Calculated properties

Crystal	Space group	Case	Theory	Maximum phonon energy [meV]
SrLaPt2As2	No. 164	-	r2SCAN	28
YAg	No. 221	-	r2SCAN	19
Pt3Si	No. 12	-	PBEsol+SOC	51
MoRu3	No. 187	-	r2SCAN	34
Y2IrAl4Ge2	No. 139	-	PBEsol+SOC	54
Ca3Ir4Si4	No. 217	-	PBEsol+SOC	63
CaRhSn2	No. 63	-	PBEsol+SOC	26
LaZnAl2Si	No. 107	-	r2SCAN	41
CaCuIn2	No. 63	-	r2SCAN	24
BaRu2P2	No. 139	-	r2SCAN	50
LiNbO2	P63/mmc	holes	PBEsol on HSE06 bands	87
Ti3Mo3Ge2Si	P-62m	-	r2SCAN	60
BaLa2Te3	No. 164	-	r2SCAN	18
cubic ZrPt3	-	-	PBEsol+SOC	28